Calculated properties

formula & symmetry & system & measured & method & result \\
\hline
SiC (carborundum) & P$\bar{6}$m2, #187 & -1% uniaxial strain along [0001] & unstrained SiC (4H, P63mc): electron mobility = 1000 cm²/(V s), hole mobility = 120 cm²/(V s) (300 K, maximum) & PBEsol on HSE06 bands + SOC & electron mobility (directional average, 300 K) 253.2 cm²/(V s); electron mobility parallel to the applied stress at 300 K 94.29 cm²/(V s); mean electron mobility transverse to the applied stress at 300 K 332.7 cm²/(V s); hole mobility at 300 K averaged over x, y and z 64.43 cm²/(V s); hole mobility along the stress direction at 300 K 30.75 cm²/(V s); average hole mobility perpendicular to the stress at 300 K 81.27 cm²/(V s) \\
AsBaK & F$\bar{4}$3m, #216 & - & - & PBEsol on HSE06 bands + SOC & electron mobility (directional average, 300 K) 162.4 cm²/(V s) \\